## MgAu6Ga2 (P-62m)
DFT (PBE) results
cell volume: 158.4 Å³
number of atoms in the cell: 9
volume per atom: 17.60 Å³

## AuRhGeS4 (Imma)
MACE-MPA-0 (machine-learned potential) results
cell volume: 540.8 Å³
number of formula units Z: 4

## alpha-Zr
PET-OMAD-S (machine-learned potential) results
volume of the conventional unit cell (2 atoms): 44.92 Å³

## AuSe (C2/m)
DFT (PBEsol) results
volume of the conventional unit cell: 177.8 Å³
number of atoms in the cell: 8

## Sc2TiSiO7 (Cm)
rigid-ion Morse (force field) results
cell volume V: 274.6 Å³
number of formula units Z: 2

## YScN2 (R-3m)
PET-OMat-S (machine-learned potential) results
cell volume (hexagonal axes): 157.5 Å³
number of atoms in the cell: 12

## palladium platinum boride Pd5PtB4 (C2)
DFT (r2SCAN) results
cell volume V (20 atoms): 241.5 Å³

## tetragonal SnTiO3 (P4mm)
vdW-DF2 results
cell volume V: 73.80 Å³
number of formula units Z: 1

## InGaNAs (Pmc2_1)
DFT (r2SCAN) results
unit cell volume: 149.4 Å³
number of atoms in the cell: 8

## SbGaS3 (R3c)
DFT (PBEsol) results
unit cell volume (hexagonal axes, 30 atoms): 647.4 Å³

## lanthanum yttrium oxide LaYO3 (P3m1)
DFT (r2SCAN) results
unit cell volume: 75.10 Å³
number of atoms in the cell: 5
volume per atom: 15.02 Å³

## SiTa (I-4m2)
DFT (PBEsol) results
cell volume V (4 atoms): 65.76 Å³

## SrMg6In2 intermetallic (P4/mmm)
PBEsol+U results
conventional cell volume: 228.2 Å³
number of atoms in the cell: 9
volume per atom: 25.35 Å³

## GaAlPSb (R3m)
MACE-MPA-0 (machine-learned potential) results
unit cell volume (hexagonal axes, 12 atoms): 298.1 Å³

## La2OS2 (P2_1/c)
DFT (r2SCAN) results
cell volume V (Z = 4): 455.8 Å³
volume per atom: 22.79 Å³

## thallium lead fluoride TlPb3F9 (R-3)
r2SCAN+rVV10 results
conventional cell volume (hexagonal axes, Z = 6): 1221 Å³